rhombohedral Ge1 Pb1 (R3m) was studied in MACE-MPA-0 (machine-learned potential), where its unit cell volume (hexagonal axes) equals 967.8 Å³, its number of atoms in the cell equals 30 and its volume per atom equals 32.26 Å³.

cubic GaAs was studied in GFN1-xTB (tight binding), where its unit cell volume equals 192.6 Å³ and its number of atoms in the cell equals 8.